[PBEsol] delta-AuSn, [11-20] axis strained uniaxially by +1% (remark: doubtful: the k-mesh, or the interpolation on it, may be too coarse): lowest q = 0 optical phonon frequency ν_opt (minus sign if imaginary) = 52.98 cm⁻¹, total EPC strength λ = 0.487, conduction-electron mean free path at 300 K = 10.53 nm
[r2SCAN+rVV10] KLiSrI4 (No. 11): computed smallest same-k valence-to-conduction gap with SOC = 3.95 eV
[HSE06] Zr3RuFe2 (P4/mmm), (101) surface, 12.0 Å film: DOS within ~0.2 eV of EF = 0.503 states/eV per atom, spin polarization near EF = -9.79 %, highest spin moment of any atom = 2.532 Bohr magnetons
[HSE06] LiTaO2 (No. 194): computed minimum direct band gap = 2.72 eV, ρ = 9.66 g/cm3, decomposition energy (negative if stable) = -30 meV per atom
[r2SCAN] La2GaGe2 (No. 12): stiffness matrix element C46 = 6.0 GPa
[r2SCAN] Na4CuPt3O8 (No. 12): splitting between the top valence band and the next same-spin band = 0.01 eV
[PBEsol] Ti3Rh2SnO (No. 227): ρ = 8.13 g/cm3, decomposition energy (negative if stable) = 16 meV per atom, electronic density of states at the Fermi level N(EF) = 0.51 per eV per atom
[OFR2] Zr3GaN (No. 63), [001] axis strained uniaxially by +2%: DOS within ~0.2 eV of EF = 0.566 states/eV per atom
[r2SCAN] L21 Rh2FeSn: formation energy = -0.3 eV per atom
[r2SCAN with spin–orbit coupling] Zn2InCr3S8 (No. 166): magneto-crystalline anisotropy energy density K_MCA = -0.10 MJ/m³, MAE = -0.057 meV per magnetic atom
[r2SCAN] Sc6SbAs2Se3 (No. 12): stiffness matrix element C46 = -8.7 GPa
[r2SCAN] Fe2Sb (No. 129): shear modulus μ = 45.9 GPa, tensile modulus = 118 GPa, ν = 0.29, ρ = 7.93 g/cm3, bulk modulus = 92.8 GPa, AU = 0.13
[r2SCAN] Fe3Pd12Cu (No. 123): g(EF) = 0.70 per eV per atom
[r2SCAN] Sc3Ir6Si5 (No. 59): N(EF) including spin-orbit coupling = 0.37 per eV per atom, cohesive energy Ec including the spin-orbit interaction = 6.30 eV per atom
[r2SCAN+rVV10] Bi2Te2Se0.467S0.533 (No. 166), random alloy: alloy formation energy relative to the end members = 2.0 meV per atom, interaction parameter Ω = 0.040 eV per shared site, ρ = 7.46 g/cm3, volume in excess of the Vegard's law prediction = -0.2 %
[r2SCAN with HSE06 band edges] MgPd2PtO6 (No. 65), N-for-O substitution, 8p site (0.21, 0.37, 0): zero-phonon line energy E_ZPL for capture of an electron by the defect with charge 0 = 0.26 eV, lattice relaxation energy for electron capture by the 0 charge state = 0.30 eV, average phonon energy for electron capture in charge state 0 = 41 meV, lower bound on the HR factor for electron capture at charge 0 = 7.3, classical electron capture barrier ΔEb (initial charge 0) = 0.00 eV